Simulation summary

| formula | space group | functional | density [g/cm³] | energy above competing phases [meV/atom] | experiment |
|---|---|---|---|---|---|
| VF$_3$ | R-3c | r2SCAN+U | 3.56 | -127 | density 3.46 g/cm³ (rhombohedral, X-ray) |